Simulation summary

- Nb5In11 (P4mm): r2SCAN meta-GGA unit cell volume (16 atoms) 328.8 Å³
- 1T-ZrSe2 (P-3m1): DFT-LDA unit cell volume (3 atoms) 70.35 Å³, volume per atom 23.45 Å³
- AlBN2 (Pmc21): r2SCAN meta-GGA unit cell volume (8 atoms) 64.36 Å³
- NaInSe2 (R3m): PET-OMat-S (machine-learned potential) volume of the unit cell (hexagonal axes, Z = 3) 304.3 Å³
- Cd2In2S5 (R3m): r2SCAN+rVV10 cell volume V (hexagonal axes, 27 atoms) 653.9 Å³
- Ti3NbAl2 (P4/mmm): r2SCAN meta-GGA volume of the conventional unit cell (Z = 1) 99.73 Å³
- HfTiCu3 (P4mm): PET-OMat-S (machine-learned potential) conventional cell volume (Z = 2) 148.4 Å³
- Pb5S3Te2 (I4/mmm): PET-MAD-S 1.6 (machine-learned potential) unit-cell volume 603.6 Å³, number of formula units Z 2, volume per atom 30.18 Å³
- Bi3AsS2Se4 (Cm): r2SCAN+D3(BJ) cell volume V 536.9 Å³, number of atoms in the cell 20
- Mn5Fe (C2/m): r2SCAN meta-GGA volume of the unit cell 161.0 Å³, number of atoms in the cell 12
- C7H7NO2Se4 (P21/c): HSE06+D3 unit cell volume (84 atoms) 1092 Å³
- Ru2CuNi (Pmmm): WC unit cell volume (4 atoms) 49.25 Å³
- W3TeSe5 (P-62m): r2SCAN+rVV10 unit cell volume (Z = 2) 388.3 Å³
- MnPd4Au3 (I4/mmm): r2SCAN meta-GGA unit cell volume (16 atoms) 253.4 Å³, volume per atom 15.84 Å³
- Ba3CuSb2O9 (C2/m): r2SCAN meta-GGA unit cell volume (30 atoms) 410.4 Å³
- In2Al3P5 (Imm2): PET-MAD-S 1.6 (machine-learned potential) unit cell volume 448.7 Å³, number of atoms in the cell 20